DFT results

r²SCAN with HSE06 band edges run on Zn₃Ag₂F₈ in No. 12, S_F, Wyckoff site 4i, x = 0.1, y = 0, z = 0.67 (remark: further charges may be stable) finished: transition level above valence band (0/-1) = 2.05 eV, transition level below conduction band (0/-1) = 1.55 eV
hybrid DFT (HSE06) run on chalcopyrite MgSiAs₂, Si_As finished: transition level above valence band (+1/0) = 0.24 eV, transition level below conduction band (+1/0) = 1.57 eV, transition level above valence band (0/-1) = 0.82 eV, transition level below conduction band (0/-1) = 0.99 eV
PBE0 run on HfO₂ in No. 29, Oᵢ (remark: the host may rearrange around O_i(+2)) finished: transition level above valence band (+2/0) = 1.32 eV
hybrid DFT (HSE06) run on Al₄C₂SeS in No. 82, Co_Al finished: transition level above valence band (+1/0) = 0.25 eV, transition level below conduction band (+1/0) = 2.03 eV, transition level above valence band (0/-1) = 1.22 eV, transition level below conduction band (0/-1) = 1.07 eV
hybrid DFT (HSE06) run on Y₃LaO₆ in No. 5, N_O, Wyckoff site 4c, atomic coordinates 0.16, 0.41, 0.02 (remark: further charges may be stable) finished: transition level above valence band (+2/0) = 1.80 eV, transition level below conduction band (+2/0) = 3.39 eV, transition level above valence band (0/-1) = 2.28 eV, transition level below conduction band (0/-1) = 2.91 eV
hybrid DFT (HSE06) run on rutile TiO2 in P42/mnm, Al on Ti's site next to a vacancy of O (remark: sensitive to the host's soft mode) finished: transition level above valence band (+2/+1) = 0.39 eV, transition level below conduction band (+2/+1) = 2.99 eV, transition level above valence band (+1/0) = 3.14 eV, transition level below conduction band (+1/0) = 0.25 eV
r²SCAN+rVV10 with HSE06 band edges run on SiS2 in P21/c, Si on S's site, site 4e at 0.23 0.61 0.51 (remark: further charges may be stable) finished: transition level above valence band (+1/0) = 1.48 eV, transition level below conduction band (+1/0) = 2.60 eV, transition level above valence band (0/-1) = 2.70 eV, transition level below conduction band (0/-1) = 1.38 eV
hybrid DFT (HSE06) run on Hf₇Ca₂O₁₆ in No. 148, Li_Ca finished: transition level above valence band (+2/+1) = 0.90 eV, transition level below conduction band (+2/+1) = 5.07 eV, transition level above valence band (+1/-1) = 1.21 eV, transition level below conduction band (+1/-1) = 4.76 eV
hybrid DFT (HSE06) run on ZnNaP in No. 129, V_Zn finished: transition level above valence band (0/-1) = 0.04 eV, transition level below conduction band (0/-1) = 1.73 eV, transition level above valence band (-1/-2) = 0.15 eV, transition level below conduction band (-1/-2) = 1.62 eV
r²SCAN+rVV10 with HSE06 band edges run on GeNb2Te4 in P21/c, Sb on Te's site, site 4e at 0.06 0.01 0.38 finished: transition level above valence band (0/-1) = 0.03 eV, transition level below conduction band (0/-1) = 0.21 eV
r²SCAN with HSE06 band edges run on WZnN₂ in No. 194, V_Zn (remark: Its formation energy is below zero at every Fermi level, so either the crystal takes up this defect in bulk, or a competing phase that would limit it isn't listed) finished: transition level above valence band (0/-1) = 0.01 eV, transition level below conduction band (0/-1) = 0.95 eV, transition level above valence band (-1/-2) = 0.04 eV, transition level below conduction band (-1/-2) = 0.92 eV
r²SCAN with HSE06 band edges run on IrAs3 in Im-3, Ge on As's site (remark: Its formation energy is below zero at every Fermi level, so either the crystal takes up this defect in bulk, or a competing phase that would limit it isn't listed) finished: transition level above valence band (0/-1) = 0.00 eV, transition level below conduction band (0/-1) = 0.75 eV